Calculated properties

Formula & Symmetry & Case & Method & Result \\
\hline
Ag2InGa & P4/mmm & on the lattice of Mg2InGa & LDA & density of states N(E) averaged over approximately E$_{F}$ ± 0.2 eV 0.392 states/eV per atom \\
C12H19NO7 & P21 & - & r²SCAN+rVV10 shifted to the HSE06 gap & static index of refraction (electronic only) 1.59; ion-clamped dielectric constant 2.52; RI at 589 nm 1.60; optical birefringence (λ → ∞) 0.076; birefringence (λ = 589 nm) 0.080; Abbe number V$_{d}$ 66 \\